[DFT-r2SCAN] ScTiCN (space group P4/mmm): unit cell volume (4 atoms) = 43.04 Å³, volume per atom = 10.76 Å³